## monoclinic MgZnInBr5 (magnesium zinc indium bromide) (space group #15)
r²SCAN+rVV10 results
calculated smallest valence-to-conduction band separation at the same k-point: 3.26 eV